crystal  symmetry  theory  volume-normalized absorption cross section of a small nanosphere in water (400–700 nm) [μm²/μm³]  volume-normalized absorption cross section of a small nanosphere in water (700–1350 nm) [μm²/μm³]
MgHfCo2  Fm-3m  r²SCAN  14  4.8